cubic intermetallic MoNiAl2 [Fm-3m]
functional: GGA-PBEsol
cell volume: 213.2 Å³
number of formula units Z: 4
volume per atom: 13.32 Å³

monoclinic yttrium scandium nitride (YSc4N5) [C2/m]
functional: MACE-MPA-0 (machine-learned potential)
cell volume (20 atoms): 244.6 Å³

cubic La2O3 [Ia-3]
functional: r2SCAN+rVV10
cell volume (80 atoms): 1460 Å³

rhombohedral lead mercury tin sulfide (Pb2HgSn2S5) [R-3m]
functional: r²SCAN
cell volume (hexagonal axes): 737.6 Å³
number of formula units Z: 3

Zn2SiGePAs3 [P1]
functional: PET-OMat-S (machine-learned potential)
cell volume: 176.7 Å³
number of atoms in the cell: 8

orthorhombic LaSO [Cmce]
functional: GGA-PBE
cell volume (24 atoms): 473.2 Å³

Hf4C2O [C2/m]
functional: r²SCAN
cell volume: 194.3 Å³
number of atoms in the cell: 14
volume per atom: 13.88 Å³

tetragonal cobalt vanadium silicide (Co2VSi2) [I4/mmm]
functional: GGA-PBEsol
cell volume: 120.5 Å³
number of formula units Z: 2

Ag2Ga3Cl13 [P1]
functional: r2SCAN+rVV10
cell volume: 492.5 Å³
number of formula units Z: 1

orthorhombic rubidium tin oxide (Rb2SnO2) [P2_12_12_1]
functional: r²SCAN
cell volume (20 atoms): 488.8 Å³

Ba2Mg5Zn12 [R-3m]
functional: r²SCAN
cell volume (hexagonal axes, 57 atoms): 1129 Å³

rhombohedral mercury lead fluoride (HgPbF6) [R-3]
functional: r²SCAN
cell volume (hexagonal axes): 383.8 Å³
number of atoms in the cell: 24
volume per atom: 15.99 Å³

tetragonal intermetallic LaCuZnAl2 [I-4m2]
functional: PET-MAD-S 1.6 (machine-learned potential)
cell volume: 191.5 Å³
number of formula units Z: 2

monoclinic GaAlGe2Te2 [P2_1/m]
functional: r²SCAN
cell volume: 346.6 Å³
number of atoms in the cell: 12

PtGeTe [Pca21]
functional: r²SCAN
cell volume (Z = 4): 250.6 Å³

monoclinic cesium silver fluoride (Cs2Ag2F9) [C2/m]
functional: r2SCAN+rVV10
cell volume: 471.6 Å³
number of atoms in the cell: 26